{"compound": "M-yttrium orthoniobate", "system": "n-type conduction", "method": "r2SCAN + SOC", "Seebeck coefficient at 900 K and a carrier concentration of 1e+18 cm⁻³ [μV/K]": -808, "Seebeck coefficient at 900 K and a carrier concentration of 1e+19 cm⁻³ [μV/K]": -610, "Seebeck coefficient at 900 K and a carrier concentration of 1e+20 cm⁻³ [μV/K]": -412, "Seebeck coefficient at 900 K and a carrier concentration of 1e+21 cm⁻³ [μV/K]": -217}
{"compound": "PbGaO4B", "space_group": "Pnma, No. 62", "system": "p-type carriers", "method": "r2SCAN + SOC", "Seebeck coefficient at 900 K and a carrier concentration of 1e+18 cm⁻³ [μV/K]": 740, "Seebeck coefficient at 900 K and a carrier concentration of 1e+19 cm⁻³ [μV/K]": 542, "Seebeck coefficient at 900 K and a carrier concentration of 1e+20 cm⁻³ [μV/K]": 344, "Seebeck coefficient at 900 K and a carrier concentration of 1e+21 cm⁻³ [μV/K]": 150}
{"compound": "Cd2Mg2TeSe3", "space_group": "C2, No. 5", "system": "n-type conduction", "method": "r2SCAN + SOC", "Seebeck coefficient at 900 K and a carrier concentration of 1e+18 cm⁻³ [μV/K]": -418, "Seebeck coefficient at 900 K and a carrier concentration of 1e+19 cm⁻³ [μV/K]": -228, "Seebeck coefficient at 900 K and a carrier concentration of 1e+20 cm⁻³ [μV/K]": -83}
{"compound": "La2MgSnO6", "space_group": "R-3", "system": "holes", "method": "HSE06 + SOC", "Seebeck coefficient at 900 K and a carrier concentration of 1e+18 cm⁻³ [μV/K]": 860, "Seebeck coefficient at 900 K and a carrier concentration of 1e+19 cm⁻³ [μV/K]": 661, "Seebeck coefficient at 900 K and a carrier concentration of 1e+20 cm⁻³ [μV/K]": 463, "Seebeck coefficient at 900 K and a carrier concentration of 1e+21 cm⁻³ [μV/K]": 265}